Within r²SCAN+U, interstitial O in tetragonal Ba2SrFe2TiO8 [P4/mmm] is found to have a lattice volume expansion due to a single oxygen interstitial of 3.9 Å3, a change in total magnetic moment of the cell on adding one O atom of 0.00 μ_B and a magnitude of the volume change on inserting one O atom of 3.9 Å3.